| compound | space group | system | functional | remark | result |
|---|---|---|---|---|---|
| Ba₂(AsO₄)F | Pbcm, orthorhombic | - | r²SCAN+rVV10 | - | computed bandgap energy 4.98 eV |
| Na₄AuCl₃ | Pm3̄m, cubic | - | DFT (PBEsol) | - | lowest optical-branch frequency at the BZ center (negative for an imaginary mode) 35.36 cm-1; average high-frequency dielectric constant 3.195; isotropic average of the lattice thermal conductivity tensor at room temperature 1.615 W/(m K); average lattice thermal conductivity of the isotopically pure crystal at room temperature 1.617 W/(m K); static refractive index n(0) averaged over directions 1.788; refractive index difference ne − no 0.000 |
| monoclinic HfO₂ | P2₁/c, monoclinic | C-Mg pair (C_O–Mg_Hf) | HSE06 hybrid DFT | - | metastable trap level Et − Ev (2+/3+) 1.45 eV; metastable trap depth Ec − Et (2+/3+) 4.24 eV; metastable trap level Et − Ev (-/0) 3.74 eV; metastable trap depth Ec − Et (-/0) 1.95 eV; metastable trap level Et − Ev (2-/-) 3.69 eV; metastable trap depth Ec − Et (2-/-) 1.99 eV |
| LaYZn2As2O2 | P4mm | at 300 K | r2SCAN meta-GGA | - | median phonon group velocity (heat-carrying modes, κ_max direction) 1.8 km s⁻¹; median relaxation time of heat-carrying phonons along the highest-κ direction 6.7 ps |
| Tl3OI | Pm-3m | - | DFT-LDA | doubtful | lowest optical-branch frequency at the BZ center (negative for an imaginary mode) -265.8 cm-1 |
| GaCdBi₂ | Fm3̄m, cubic | - | SevenNet-l3i5 (machine-learned potential) | - | lowest optical-branch frequency at the BZ center (negative for an imaginary mode) -25.27 cm-1 |
| NiSO₄·H₂O | C2/c, monoclinic | - | r2SCAN meta-GGA | - | E_f -1.33 eV per atom |
| YPdIn₅ | P4/mmm, tetragonal | - | r2SCAN meta-GGA | - | Y 4d partial density of states at the Fermi level per eV per Y atom 0.55; Pd 4d partial density of states at the Fermi level per eV per Pd atom 0.22; In 5s partial density of states at the Fermi level per eV per In atom 0.11; In 5p partial density of states at the Fermi level per eV per In atom 0.27 |
| Cs₄AcU₃Se₈ | R3̄m, rhombohedral | - | r²SCAN+rVV10 | - | E_above_hull 9 meV per atom; cohesive energy per atom 4.65 eV per atom; ρ 6.19 g/cm3; spin-orbit-corrected formation energy per atom -1.710 eV per atom |
| Hf₂MoSi₂ | P4/mbm, tetragonal | - | Ziman's formula (on r²SCAN's electron-phonon coupling, with PBEsol's spin-orbit correction) | - | d ln ρe-ph/dT at room temperature (r2SCAN, SOC-corrected where applicable) 0.371 % per K |
| Sb₂S₃ | C2/m, monoclinic | S-site P (P_S), site 4i at 0.15 0 0.17, in the growth that favours it most | r²SCAN+rVV10 with HSE06 band edges | - | defect formation energy ΔHD,q (q = +1, EF = EV) 0.79 eV; defect formation energy ΔHD,q (q = 0, EF = EV) 1.51 eV; defect formation energy ΔHD,q (q = -1, EF = EV) 1.61 eV |
| LaZrCo₂Si₂ | P3̄m1, trigonal | -3% biaxial strain in the (0001) plane | SevenNet-l3i5 (machine-learned potential) | without LO-TO splitting | highest Γ-point phonon frequency 316 cm-1 |
| (H3O)2KV3(HF)6F18 | R-3 | - | DD-r²SCANH | - | computed bandgap energy 9.48 eV |
| RuPt₄ | R3̄m, rhombohedral | - | PBEsol+SOC | - | average DOS within approximately ±0.2 eV of the Fermi level 1.368 states/eV per atom |
| AsS₂ | C2/m, monoclinic | - | r²SCAN+rVV10 | - | E_above_hull 59 meV per atom; cohesive energy per atom 3.16 eV per atom; ρ 3.58 g/cm3 |
| NaRaIrH₆ | F4̄3m, cubic | (110) facet, 11.2 Å film | HLE17 | - | surface electron affinity (EA) 1.69 eV |
| V2Pd2Pt | Immm | - | r2SCAN meta-GGA | - | E_f -0.43 eV per atom |
| HgTlAt | P4/nmm, tetragonal | - | r²SCAN+rVV10 shifted to the HSE06 gap | - | n⊥c (λ = 589 nm) 4.39; refractive index along the c axis at 589 nm 4.33 |
| Nb₄VW₃ | Pmmm, orthorhombic | - | r2SCAN meta-GGA | - | g(EF) 0.83 per eV per atom |
| Ge₂As₂Te₅ (0001) [P3̄m1]/Cs₂P₃ (111) [Fmmm] interface | - | - | r²SCAN+rVV10 | - | work per unit area to separate the interface into two free surfaces 0.31 J/m2; shortest interatomic distance across the interface 3.74 angstrom; interface dipole Δ 1.74 eV |
| Sr₂Pd₄Ge₃Si | P4̄m2, tetragonal | - | r2SCAN meta-GGA | - | real part of the dielectric constant at a wavelength of 633 nm -11; ε2 at 633 nm 10 |
| corundum-type Mg4Ta2O9 | P-3c1 | (10-11) surface, ending in O (out of 3 O) over Mg (out of Mg2Ta), O (out of 3 O), 2 O (out of 3 O), MgTa (out of Mg2Ta), 2 O (out of 3 O) and Mg2Ta | r2SCAN meta-GGA | - | occupied surface-state energy relative to the VBM 0.78 eV; mean tensile surface stress (τ11 + τ22)/2 -0.4 N/m |
| Sr2AuZn | Amm2 | - | r2SCAN meta-GGA | - | L* (CIELAB colour) 82; CIELAB a* (+ red, − green) 6; CIE 1976 b* coordinate 10; C* 12 |
| Sn3WO6 | C2/c | - | r²SCAN+rVV10 | - | effective mass of electrons in the layer plane 1.6 mₑ; electron effective mass for density of states calculations 2.3 mₑ; conduction band effective density of states Nc at room temperature 8.6e+19 per cm³; E_CB2 − E_CB1 0.07 eV; effective mass of a hole (m*h) 4.4 mₑ; in-plane hole effective mass 5.0 mₑ |
| Rb₂NaTl₃Br₆ | C2/m, monoclinic | - | r²SCAN+rVV10 | - | E_above_hull 34 meV per atom; cohesive energy per atom 2.97 eV per atom; ρ 5.02 g/cm3; spin-orbit-corrected formation energy per atom -1.361 eV per atom |
| β-VO(SO₄) | Pnma, orthorhombic | (011) facet, outermost layer a half-occupied layer of O, subsurface S, a half-occupied layer of O and 2 O, from the bulk band edges | HSE06 hybrid DFT | - | surface electron affinity (EA) 6.62 eV |
| Ti₃NbN₄ | Pm3̄m, cubic | dilute solid solution of gold | r2SCAN meta-GGA | it replaces N; with a chemical potential of -2.2 eV for the replaced atom | solution energy referenced to the solute's elemental chemical potential 4.86 eV |
| MgZn₂O₃ | Imm2, orthorhombic | Mg-site Li (Li_Mg) | r²SCAN with HSE06 band edges | further charges may be stable | ZPL energy for electron capture by the 0 charge state 2.31 eV; lattice reorganization energy λ (e⁻ capture, initial q = 0) 0.69 eV; average phonon energy for electron capture in charge state 0 52 meV; lower-bound estimate of the Huang–Rhys parameter S for electron trapping in charge state 0 13.3; classical activation energy for non-radiative electron capture by a centre of charge 0 0.95 eV; vertical emission energy for radiative electron capture by the 0 state 1.62 eV |
| Li3NiCo2O6 | C2/m | - | r²SCAN+U | - | zz component of the Ni electric-field-gradient tensor in its principal axis system -10.5 ×10²¹ V/m²; asymmetry parameter of the electric field gradient at Ni 0.08; magnitude of the Ni quadrupole coupling constant 41.2 MHz; position of the highest-frequency peak in the nickel NQR spectrum 20.6 MHz; zz component of the Co electric-field-gradient tensor in its principal axis system 1.96 ×10²¹ V/m²; asymmetry parameter of the electric field gradient at Co 0.21 |
| C14H18CuMo4N10O13 | P-1 | - | r²SCAN+rVV10 | - | exfoliation energy per unit area 34.6 meV Å⁻²; E_exf per atom 35 meV per atom; ionisation energy I of the free-standing layer 5.11 eV; monolayer EA 3.56 eV |
| Mn3Ti3Sn2O16 | Cm | - | r²SCAN+U | - | pressure coefficient of the band gap dE_g/dP 33.4 meV/GPa; computed dE_g/d ln V -4.52 eV; computed slope of the minimum direct gap vs. ln(V/V0) -4.94 eV; d ln μ/d ln V of the magnetic moment μ 0.41; K 136 GPa |
| K₂NaH₃Cl₆ | C2/m, monoclinic | - | r2SCAN meta-GGA | - | KHCl₂–NaHCl₂ mixing energy (R3̄m endmembers as reference) 3.259 meV per atom |